Calculated properties

## Al3AsTe3 (space group Cm)
r2SCAN+rVV10 shifted to the HSE06 gap results
index of refraction for b-polarized light (589 nm): 2.99
RI at 589 nm (along c): 3.09
index of refraction for 589 nm light polarized perpendicular to the bc-plane: 3.14